{"compound": "half-Heusler HfCoBi", "method": "PBEsol", "static permittivity": 27.9}
{"compound": "monoclinic Sn₂TeSSe₂", "space_group": "P2/m", "system": "freestanding sheet, layer number N = 1", "method": "optB88-vdW", "remark": "doubtful: it includes the strain energy of another functional's geometry", "energy of formation [eV/atom]": -0.21}
{"compound": "antifluorite Na2Se", "space_group": "Fm-3m", "system": "-0.5% biaxial strain in the (111) plane", "method": "r²SCAN", "energy relative to the unstrained cell [meV/atom]": -0.085, "mean in-plane stress, positive in tension [GPa]": -0.092}
{"compound": "orthorhombic Li₅Sb₄", "space_group": "Immm", "method": "r2SCAN+rVV10", "volume [Å³/atom]": 20.7}
{"compound": "ThBrF3", "space_group": "Pnma", "method": "r2SCAN+rVV10", "calculated band gap [eV]": 3.96}
{"compound": "tetragonal MgHgIn", "space_group": "P4mm", "method": "r2SCAN, from the optical spectrum", "plasma energy of the free electrons [eV]": 7.16}
{"compound": "monoclinic Y₂MgFeO₆", "space_group": "P2₁/c", "method": "r2SCAN+U", "net moment [μB/atom]": 0.00}
{"compound": "antifluorite Li₂Se", "system": "(111) plane strained biaxially by -1%", "method": "PET-OMat-S (machine-learned potential)", "energy relative to the unstrained cell [meV/atom]": 0.941, "mean in-plane stress, positive in tension [GPa]": -0.851}